{"formula": "Ga4Zn", "sg": "P4/mmm", "xc": "r2SCAN+rVV10", "density [g cm⁻³]": 6.30, "energy relative to competing phases [meV/atom]": 97, "cohesive energy per atom [eV/atom]": 2.67, "Fermi-level density of states [per eV per atom]": 0.38}